* corundum-type gallia, gallium-site beryllium, 1 in 16: DFT-HSE06 calculated maximum gap around the Fermi energy 4.121 eV, calculated E_gap (HOMO-LUMO) 0.000 eV, net spin magnetization integrated over the cell 1 μ_B, largest local spin magnetic moment μ_spin 0.236 μ_B; vs observed: undoped Ga2O3 (α, corundum, R-3c): band gap 5.1 eV